Computed values

When LiBi (space group P4/mmm) is calculated with DFT (PBEsol), the unit-cell volume (Z = 1) is 46.19 Å³ and the volume per atom is 23.09 Å³. We ran r2SCAN meta-GGA on LaMg3 (space group P6_3/mmc) and found that its unit-cell volume (8 atoms) is 220.8 Å³ and its volume per atom is 27.60 Å³. When AuGa2 (space group P-3m1) is calculated with DFT (PBEsol), the unit-cell volume is 51.93 Å³, the number of atoms in the cell is 3 and the volume per atom is 17.31 Å³. When MgInCl3 (space group R3m) is calculated with r2SCAN meta-GGA, the unit-cell volume (hexagonal axes, Z = 3) is 371.4 Å³. When BaSrF4 (space group P4/mmm) is calculated with PET-OMAD-S (machine-learned potential), the unit-cell volume is 105.9 Å³, the number of formula units Z is 1 and the volume per atom is 17.65 Å³. When TiFe3O6 (space group R3) is calculated with DFT-LDA, the unit-cell volume (hexagonal axes, Z = 3) is 283.7 Å³ and the volume per atom is 9.458 Å³. We ran r2SCAN meta-GGA on Li3Fe3Te2O12 (space group P1) and found that its unit-cell volume is 211.4 Å³ and its number of formula units Z is 1. When Ag3CuSn2 (space group Immm) is calculated with DFT (PBEsol), the unit-cell volume (12 atoms) is 226.0 Å³. We ran r2SCAN+rVV10 on ZnAl2GeN4 (space group I-4) and found that its unit-cell volume is 172.5 Å³, its number of atoms in the cell is 16 and its volume per atom is 10.78 Å³. We ran PBE+U on Li6V7O14 (space group P-1) and found that its unit-cell volume is 263.2 Å³ and its number of atoms in the cell is 27. When HfTiCN (space group R3m) is calculated with r2SCAN+rVV10, the unit-cell volume (hexagonal axes) is 130.9 Å³, the number of atoms in the cell is 12 and the volume per atom is 10.91 Å³. We ran DFT (PBEsol) on Fe4CoIr7 (space group Cmmm) (remark: not the ground state) and found that its unit-cell volume is 304.6 Å³ and its number of atoms in the cell is 24. When SrAgGeNbO6 (space group R3) is calculated with r2SCAN meta-GGA, the unit-cell volume (hexagonal axes) is 347.4 Å³ and the number of atoms in the cell is 30. When VGeSi (space group Fdd2) is calculated with r2SCAN meta-GGA, the unit-cell volume is 323.7 Å³ and the number of formula units Z is 8. We ran r2SCAN meta-GGA on HfTiRuNi (space group P4mm) and found that its unit-cell volume is 60.39 Å³, its number of atoms in the cell is 4 and its volume per atom is 15.10 Å³. When KZnFeF6 (space group Imma) is calculated with PBE+U, the unit-cell volume is 577.1 Å³, the number of atoms in the cell is 36 and the volume per atom is 16.03 Å³.